Calculations on MgHg3O4 (Pmmm) with MACE-MPA-0 (machine-learned potential) (remark: doubtful: it relaxed to a cell whose proportions differ from the given one's by over 8%) yield a unit cell volume of 116.9 Å³, a number of formula units Z of 1 and a volume per atom of 14.61 Å³.
With PET-MAD-S 1.6+D3(BJ) (machine-learned potential), we obtain for Ca3MgCl8 (C2/m) a unit cell volume of 626.6 Å³ and a number of formula units Z of 2.
With DFT-r2SCAN, we obtain for orthorhombic CaSnO3 a unit cell volume of 247.4 Å³ and a number of atoms in the cell of 20.
With PBE+D3(BJ), we obtain for In2PAs (R3m) a unit cell volume (hexagonal axes) of 322.8 Å³, a number of formula units Z of 3 and a volume per atom of 26.90 Å³.
With PBE+D3(BJ), we obtain for Pt2S2SeTe (P3m1) a unit cell volume of 116.3 Å³, a number of formula units Z of 1 and a volume per atom of 19.39 Å³.
With DFT-r2SCAN, we obtain for BeThN2 (Pnma) a unit cell volume of 205.3 Å³ and a number of formula units Z of 4.
Calculations on Sc3NiAl5 (Imma) with DFT-r2SCAN yield a unit cell volume of 613.4 Å³ and a number of formula units Z of 4.
Calculations on beta-W-type Nb3In with DFT-PBE yield a unit cell volume of 150.2 Å³ and a number of atoms in the cell of 8.
Calculations on Ta2ZrC3 (P-3m1) with PET-MAD-S 1.6 (machine-learned potential) yield a unit cell volume (Z = 1) of 70.33 Å³.
With PET-OMat-S (machine-learned potential), we obtain for Y2O3 (Pbca) a unit cell volume of 580.1 Å³, a number of formula units Z of 8 and a volume per atom of 14.50 Å³.
Calculations on HgPb2Cl4 (C2/m) with DFT-r2SCAN yield a unit cell volume of 509.0 Å³, a number of formula units Z of 2 and a volume per atom of 36.36 Å³.
Calculations on Sc2AlInO6 (P21/c) with MACE-MPA-0+D3(BJ) (machine-learned potential) yield a unit cell volume of 212.4 Å³ and a number of formula units Z of 2.
Calculations on GeSnO3 (Amm2) with MACE-MPA-0 (machine-learned potential) yield a unit cell volume of 139.1 Å³ and a number of atoms in the cell of 10.
With rVV10, we obtain for HfSeH2 (R-3m) a unit cell volume (hexagonal axes) of 315.4 Å³, a number of formula units Z of 6 and a volume per atom of 13.14 Å³.
With SevenNet-0 (machine-learned potential), we obtain for Pt2Si3 (P63/mmc) a unit cell volume (Z = 2) of 162.6 Å³.
With PET-MAD-S 1.6+D3(BJ) (machine-learned potential), we obtain for KSbS2 (C2/c) a unit cell volume (16 atoms) of 457.1 Å³.